formula	symmetry	functional	remark	total magnetic moment per formula unit [μB]
SmTlS2	R-3m, #166	r2SCAN+rVV10	4f moments left out	0.00
Al13Mn4Si4	F-43m, #216	PBE	-	1.49
PtNi3	P6_3/mmc, #194	r2SCAN	-	2.82
pyrochlore neodymium dititanate	-	r2SCAN	4f moments left out	0.00
DyNaS2	R-3m, #166	MS2	other calculations of this phase find no net moment	4.99
Hf15RhY16O56	R-3m, #166	r2SCAN	the magnetic order is undecided	1.00
CsCdAs	P4/nmm	r2SCAN+rVV10	-	0.00
rhombohedral scandium(III) fluoride	R-3c, #167	r2SCAN	-	0.00